DFT results

With GFN1-xTB (tight binding), we obtain for Al3BAs4 (Cm) (on the lattice of Ga3BAs4) a K_0 of 51 GPa.